First-principles data

| Formula | Space group | Functional | Result |
|---|---|---|---|
| ordered InP0.6As0.4 | I-4m2 | DFT-PBEsol | unit cell volume 529.5 Å³; number of atoms in the cell 20; volume per atom 26.48 Å³ |
| ordered Mg0.5Zn0.5O | P3m1 | DFT (LDA) | unit cell volume 46.53 Å³; number of atoms in the cell 4 |
| LaRhNiGa2 | P4/nmm | r²SCAN+rVV10 | unit cell volume 177.4 Å³; number of formula units Z 2 |
| IrSi | Pm-3m | DFT (LDA) | unit cell volume 26.25 Å³; number of formula units Z 1 |
| RuNiSi2 | P4/mmm | SevenNet-l3i5 (machine-learned potential) | unit cell volume 48.29 Å³; number of atoms in the cell 4 |
| Li2BC | R3m | DFT-r2SCAN | unit cell volume (hexagonal axes) 120.0 Å³; number of formula units Z 3 |
| SbO2 | P4_2/mnm | LAK | unit cell volume (6 atoms) 82.32 Å³; volume per atom 13.72 Å³ |
| HfTiSi2Te2 | P4mm | r²SCAN+D4 | unit cell volume (6 atoms) 128.4 Å³ |
| L12 Co3Pd | - | DFT-PBEsol | unit cell volume 46.46 Å³; number of formula units Z 1 |
| Sm2InTe | R-3m | r²SCAN+rVV10 | unit cell volume (hexagonal axes) 367.8 Å³; number of atoms in the cell 12 |
| chalcopyrite CuInSe2 | I-42d | PBE0 | unit cell volume (16 atoms) 397.0 Å³ |
| Ni4Au3In3 | P2/m | MACE-MPA-0 (machine-learned potential) | unit cell volume (Z = 1) 172.5 Å³; volume per atom 17.25 Å³ |
| Fe5GaPb2 | I4/mmm | DFT-PBEsol | unit cell volume 234.1 Å³; number of atoms in the cell 16; volume per atom 14.63 Å³ |
| zinc-blende ZnS | - | DFT (LDA) | unit cell volume 149.3 Å³; number of atoms in the cell 8 |
| tetragonal SrC2 | - | BLYP | unit cell volume 120.4 Å³; number of formula units Z 2 |
| bcc Ti | - | revPBE | unit cell volume (2 atoms) 35.15 Å³ |
| Zn2Si2PSb2As | P1 | PET-MAD-S 1.6 (machine-learned potential) | unit cell volume (8 atoms) 189.2 Å³ |
| austinite CaZn(AsO4)(OH) | - | DFT-r2SCAN | unit cell volume (36 atoms) 400.7 Å³; volume per atom 11.13 Å³ |
| WN2 | P6_422 | DFT-r2SCAN | unit cell volume (9 atoms) 186.7 Å³ |
| AgNi2In | P63/mmc | DFT-r2SCAN | unit cell volume 120.7 Å³; number of formula units Z 2 |
| NaInSe2 | R-3m | DFT (LDA) | unit cell volume (hexagonal axes, 12 atoms) 273.8 Å³ |
| cubic perovskite RbPbCl3 | - | DFT-r2SCAN | unit cell volume (Z = 1) 180.1 Å³; volume per atom 36.03 Å³ |
| Ti3NiC | Cmcm | DFT-r2SCAN | unit cell volume (20 atoms) 263.2 Å³ |
| Sr2LaAl2NbO9 | P-3m1 | DFT-r2SCAN | unit cell volume (Z = 1) 172.7 Å³ |